We ran r²SCAN+SOC on LaScPt2Zn intermetallic [I-4m2, #119] and found that its conventional cell volume is 207.7 Å³ and its number of atoms in the cell is 10.